{"compound": "gillespite-type SrCrSi4O10", "method": "r2SCAN+U", "AFM–PM transition temperature T_N [K]": 0.77, "mean-field estimate of the ordering temperature [K]": 1.0, "Weiss temperature θ_W [K]": -1.4, "bandwidth of spin-wave excitations [meV]": 0.15, "largest spin-wave velocity [km/s]": 0.086, "slowest magnon speed [km/s]": 0.07}